Computed values

[DFT (r2SCAN)] O1 Sr1 Te1 Zn1 [No. 186] (remark: signs depend on the cell's orientation): clamped-ion electro-optic coefficient r33 = 1.38 pm/V, clamped-ion electro-optic coefficient r51 = 0.32 pm/V, clamped-ion electro-optic coefficient r13 = 0.25 pm/V
[rVV10] C12H16CdN2S8 [C2/m], -1.6% biaxial strain in the (010) plane (remark: doubtful): hole eff. mass (directional harmonic avg.) = 2.573 m_0
[WC] Mo1 V3 [No. 71] (remark: doubtful: it includes the strain energy of another functional's geometry): formation energy from the elements = -0.07 eV/atom
[DFT (PBEsol)] In6 Sn7 [No. 166]: formation energy from the elements = 0.06 eV/atom
[r²SCAN+rVV10] Cu2CdSiTe2Se2 [Fmm2], (113) surface, ending in Cu over Se, from the bulk band edges: E_vac − E_VBM = 5.02 eV
[DFT (r2SCAN)] Al1 Ce3 Co1 S7 [No. 173]: formation energy from the elements = -1.88 eV/atom
[DFT (r2SCAN)] Cr2 Cs1 O8 Pm1 [No. 164]: conduction-band effective mass = 1.90 m_0
[DFT (r2SCAN)] Y3AlN2 [P63/mmc]: Y 4d PDOS at E_F (states/eV/Y atom) = 0.49, Al 3p PDOS at E_F (states/eV/Al atom) = 0.41, N 2p PDOS at E_F (states/eV/N atom) = 0.030
[DFT (r2SCAN)] Zr2Mn3Si [P63/mmc]: max. atomic-sphere spin moment m_s = 3.25 Bohr magnetons, relative energy of the lowest-lying non-altermagnetic spin structure (lowest altermagnet taken as zero) = -68 meV per magnetic atom
[hybrid DFT (HSE06)] ordered Ga0.2Al0.8P [No. 44]: calculated direct band gap = 2.374 eV
[DFT (r2SCAN)] F4 Na1 Tl1 [No. 152] (remark: signs depend on the cell's orientation): d11 = -0.7 pC/N, d14 = -0.5 pC/N
[DFT (r2SCAN)] Ga4 Ir1 Sr1 [No. 51]: DOS at the Fermi level = 0.26 per eV per atom
[DFT (r2SCAN)] Ga1 La6 Zn2 [No. 69]: stiffness coefficient c11 = 70.4 GPa, stiffness coefficient c12 = 26.3 GPa, stiffness coefficient c13 = 23.3 GPa, stiffness coefficient c22 = 47.0 GPa, stiffness coefficient c23 = 26.2 GPa, stiffness coefficient c33 = 69.4 GPa
[hybrid DFT (HSE06)] Y2ScN3 [P-3m1], O on N's site, site 1b at 0 0 0.5 (remark: further charges may be stable): (+1/0) defect level above the top of the valence band = 0.99 eV, (+1/0) defect level below the bottom of the conduction band = 0.00 eV
[DFT (r2SCAN)] Ba8In8O19 [Cm]: Pugh's ratio B/G = 2.31, longitudinal sound velocity = 4.89 km s⁻¹, transverse speed of sound = 2.56 km s⁻¹, mean acoustic wave velocity = 2.87 km s⁻¹, Debye temperature θ_D = 329 K, theoretical minimum κ_L = 0.83 W/m·K
[DFT (r2SCAN)] Al1 Au2 Ba1 [No. 194]: nearest-neighbour bond length d(Au–Al) = 2.67 angstrom, nearest-neighbour bond length d(Ba–Au) = 3.47 angstrom